DFT results

| crystal | symmetry | theory | result |
|---|---|---|---|
| fluorite-type SrCl2 | Fm-3m | PBEsol | conventional cell volume (12 atoms) 329.7 Å³ |
| Ba4Ti2O7(O2) | Pmma | r2SCAN+rVV10 | conventional cell volume (Z = 2) 450.9 Å³ |
| rhombohedral ordered Cd0.5Hg0.5Te | R3m | PET-OMAD-S (machine-learned potential) | conventional cell volume (hexagonal axes) 413.4 Å³; number of atoms in the cell 12 |
| orthorhombic AgInSTe | I212121 | MACE-MPA-0 (machine-learned potential) | conventional cell volume (Z = 4) 478.4 Å³; volume per atom 29.90 Å³ |
| orthorhombic GdCuO2 | Ibam | PBE+U | conventional cell volume 452.5 Å³; number of formula units Z 8 |
| AlGa3S6 | P1 | PET-OMat-S+D3(BJ) (machine-learned potential) | conventional cell volume 212.5 Å³; number of formula units Z 1 |
| orthorhombic Mg2InHf3Ir6 | Immm | HSEsol | conventional cell volume (Z = 2) 381.6 Å³ |
| orthorhombic Ba2Al9 | Cmcm | revTPSS | conventional cell volume (44 atoms) 987.4 Å³ |
| ZnBe2Cl6 | C2/c | r2SCAN | conventional cell volume (Z = 4) 820.8 Å³ |
| Tl4Ag2Se3 | C2/m | r2SCAN | conventional cell volume 499.7 Å³; number of atoms in the cell 18 |
| orthorhombic BaSrCaSiCl2 | Imm2 | r2SCAN | conventional cell volume (12 atoms) 386.5 Å³; volume per atom 32.21 Å³ |
| orthorhombic Ge2H6O2Se | Cmcm | HSE06+D3 | conventional cell volume (44 atoms) 630.6 Å³ |